compound; space group; functional; remark; result
Ca2Rh5ZnB2; No. 127; r2SCAN; -; "400–700 nm absorption cross section per volume of a sphere in water in the small-particle limit 20 μm²/μm³; 700–1350 nm absorption cross section per volume of a sphere in water in the small-particle limit 6.6 μm²/μm³"
Na3ClF2; No. 164; PET-MAD-S 1.6 (machine-learned potential); without LO-TO splitting; top zone-centre optical mode 320 cm-1
Sr2NiRuIn4; No. 38; r2SCAN; -; "Im ε_inter at ħω = 0.5 eV 68; Im ε_inter at ħω = 0.75 eV 39; Im ε_inter at ħω = 1 eV 33; Im ε_inter at ħω = 1.25 eV 22; Im ε_inter at ħω = 1.5 eV 17; Im ε_inter at ħω = 2 eV 13"
K2MgH4; No. 139; GW (G₀W₀@r2SCAN); -; calculated E_g 6.07 eV